Simulation summary

Fe3Co2 in R-3m, No. 166
functional: r²SCAN
site moments (Co): 1.99 μB

TaIr5 (010) in Cmmm, No. 65, 11.6 Å thick film
functional: r²SCAN
surface energy: 2.86 J/m²

MgAu2Sn in Fm-3m
functional: PBEsol
lowest optical phonon at the zone centre (negative if imaginary): 61.93 cm⁻¹

amorphous O0.625Al0.25Hf0.125, point defect Cr_{Al}, mean value for the sites sampled
functional: HSE06
remark: this method missed its lab check; a learned potential made the glass
vertical level above valence band (charge 0 to +1): 0.59 eV
vertical level below conduction band (charge 0 to +1): 5.14 eV
vertical level above valence band (charge -1 to 0): 2.17 eV
vertical level below conduction band (charge -1 to 0): 3.56 eV

LiMnGeO4 in Imma, No. 74
functional: r²SCAN+U
mean Bader charge (Li): 0.90 e
mean Bader charge (Mn): 1.81 e
mean Bader charge (Ge): 2.49 e
mean Bader charge (O): -1.30 e

VMn5Si2 in R-3m, No. 166
functional: r²SCAN
remark: metallic, and in good metals electrons carry most of the heat
bulk over shear modulus: 1.77
longitudinal sound speed: 7.50 km/s
transverse sound speed: 4.26 km/s
mean sound speed: 4.73 km/s
Debye temperature: 630 K
minimum lattice thermal conductivity: 1.8 W/(m K)

La5PtSe4 in I4/mmm, No. 139
functional: r²SCAN+rVV10
unscreened plasma energy of free electrons: 3.11 eV
least unscreened plasma energy over polarisations: 2.43 eV
lowest plasmon: 11.57 eV
plasmonic quality −ε1/ε2 at 633 nm: 0.11
sunlight absorbed by an opaque piece: 51 %
daylight through a 10 nm film: 70 %

Li2B6O9F2 in Cc, No. 9, point defect Be_{B}, 4a site at (0.04, 0.37, 0.6)
functional: r²SCAN with HSE06 band edges
remark: further charges may be stable
transition level above valence band (0/-1): 3.09 eV
transition level below conduction band (0/-1): 5.03 eV

KCuZrSe3 in Cmcm, No. 63, point defect V_{Cu}, defect formation energy minimized over growth conditions
functional: r²SCAN with HSE06 band edges
formation energy with Fermi level in mid gap: -0.12 eV

W in P42/mnm, no spin
functional: r²SCAN
density: 18.86 g/cm³
cohesive energy: 7.76 eV/atom
states at Fermi level: 0.611 per eV per atom
experimental value: W (Im-3m): cohesive energy = 8.9 eV per atom (0 K); W (bcc, Im-3m): density = 19.3 g/cm³ (wire)

6H-zinc(II) sulfide, at T = 300 K
functional: r²SCAN
lattice thermal conductivity (a): 32 W/(m K)
lattice thermal conductivity (b): 32 W/(m K)
lattice thermal conductivity (c): 28 W/(m K)
experimental value: ZnS (F-43m): thermal conductivity = 27 W/(m K) (m-ZnS grade); ZnS (wurtzite, P63mc): thermal conductivity = 27 W/(m K) (in the basal plane)

downeyite (selenious anhydride)
functional: LDA
theoretical band gap: 3.50 eV

příbramite (copper antimony diselenide) in Pnma, No. 62, point defect V_{Cu}, defect formation energy minimized over growth conditions
functional: r²SCAN+rVV10 with HSE06 band edges
formation energy with Fermi level in mid gap: -0.04 eV

Zr2Mo3Co in P6_3/mmc, No. 194
functional: r²SCAN + spin-orbit coupling
magnetic anisotropy constant: 0.18 MJ/m³
magnetic anisotropy energy: 0.12 meV per magnetic atom

L12 Fe3Pt (111) in Pm-3m, No. 221
functional: r²SCAN
work function: 4.87 eV

SrPd3B in Imma, No. 74
functional: GAM
energy of formation: -0.24 eV per atom